{"formula": "FeCoNi", "sg": "I4mm, #107", "xc": "r2SCAN", "magnetic moment [μB per formula unit]": 5.26}
{"formula": "ScHf3C4", "sg": "Pm-3m, #221", "xc": "PBEsol", "magnetic moment [μB per formula unit]": 0.00}
{"formula": "LiAl2B2", "sg": "R-3m, #166", "xc": "PBE", "magnetic moment [μB per formula unit]": 0.00}
{"formula": "ZnAl2Se4", "sg": "I-4", "xc": "r2SCAN+rVV10", "magnetic moment [μB per formula unit]": 0.00}
{"formula": "Ti8FeCu3", "sg": "P4/mmm, #123", "xc": "r2SCAN", "magnetic moment [μB per formula unit]": 0.00}
{"formula": "Cr2SbTe", "sg": "P-6m2, #187", "xc": "HSE06", "remark": "another spin order may be lower", "magnetic moment [μB per formula unit]": 6.97}
{"formula": "CoWO4·H2O", "sg": "P-1", "xc": "r2SCAN+U", "magnetic moment [μB per formula unit]": 0.00}
{"formula": "Ca5Pb2SbBr16", "sg": "P1, #1", "xc": "HSEsol", "remark": "the magnetic order is undecided", "magnetic moment [μB per formula unit]": 1.00}